DFT results

formula, space group, method, result
LaMg2Au2Sn2, R-3m, DFT (r2SCAN), average QTAIM charge of La 1.44 e; average QTAIM charge of Mg 1.58 e; average QTAIM charge of Au -1.64 e; average QTAIM charge of Sn -0.65 e
BaEuHgTe3, Cmcm, r²SCAN+rVV10, average QTAIM charge of Ba 1.42 e; average QTAIM charge of Eu 1.42 e; average QTAIM charge of Hg -0.02 e; average QTAIM charge of Te -0.94 e
Cu3Au-type MnPd3, -, DFT (r2SCAN), average QTAIM charge of Mn 0.98 e; average QTAIM charge of Pd -0.33 e
Pr4Pd10In21, C2/m, DFT (r2SCAN), average QTAIM charge of Pr 1.42 e; average QTAIM charge of Pd -0.93 e; average QTAIM charge of In 0.17 e
Lu6IrO12, R-3, DFT (r2SCAN), average QTAIM charge of Lu 2.21 e; average QTAIM charge of Ir 2.30 e; average QTAIM charge of O -1.30 e
Sr2PdScO6, P2_1/c, DFT (r2SCAN), average QTAIM charge of Sr 1.63 e; average QTAIM charge of Pd 1.65 e; average QTAIM charge of Sc 2.06 e; average QTAIM charge of O -1.16 e
CuSbAsTe, R-3m, r²SCAN+rVV10, average QTAIM charge of Cu 0.17 e; average QTAIM charge of Sb 0.42 e; average QTAIM charge of As -0.35 e; average QTAIM charge of Te -0.24 e
C8H24FeN2Se10Sn4, I-4, r²SCAN+rVV10, average QTAIM charge of N -1.06 e; average QTAIM charge of H 0.08 e; average QTAIM charge of Fe 0.97 e; average QTAIM charge of Sn 1.25 e; average QTAIM charge of C 0.23 e; average QTAIM charge of Se -0.75 e
SmSI, R-3m, r²SCAN+rVV10, average QTAIM charge of Sm 1.94 e; average QTAIM charge of S -1.27 e; average QTAIM charge of I -0.67 e
ZrAuIn2, P4/mmm, DFT (r2SCAN), average QTAIM charge of Zr 1.36 e; average QTAIM charge of Au -1.18 e; average QTAIM charge of In -0.09 e
CuC10N4H4S4Cl2, P-1, r²SCAN+rVV10, average QTAIM charge of Cu 1.05 e; average QTAIM charge of C 0.34 e; average QTAIM charge of N -1.27 e; average QTAIM charge of H 0.12 e; average QTAIM charge of S 0.35 e; average QTAIM charge of Cl -0.62 e
Cs2LiIrCl6, P-3m1, r²SCAN+rVV10, average QTAIM charge of Cs 0.88 e; average QTAIM charge of Li 0.91 e; average QTAIM charge of Ir 1.01 e; average QTAIM charge of Cl -0.61 e
CsCN3O6, P2_1/c, DFT (r2SCAN), average QTAIM charge of Cs 0.94 e; average QTAIM charge of C 1.19 e; average QTAIM charge of N 0.31 e; average QTAIM charge of O -0.51 e
HfTi3Zn2, P4mm, DFT (r2SCAN), average QTAIM charge of Hf 0.21 e; average QTAIM charge of Zn -1.14 e
Cu3As4O6F6, I23, r²SCAN+U, average QTAIM charge of Cu 1.43 e; average QTAIM charge of As 1.93 e; average QTAIM charge of O -1.23 e; average QTAIM charge of F -0.77 e
CoAu5Zn6, C2/m, DFT (r2SCAN), average QTAIM charge of Co 0.10 e; average QTAIM charge of Au -0.67 e; average QTAIM charge of Zn 0.54 e